Simulation summary

MoNbTa4 (space group C2/m) | r²SCAN | states at Fermi level with spin-orbit coupling 1.10 per eV per atom
SnGa6Zn2 (space group C2/m) | r²SCAN | nearest neighbours (Ga–Ga) 2.62 Å | nearest neighbours (Zn–Ga) 2.64 Å | nearest neighbours (Ga–Sn) 2.95 Å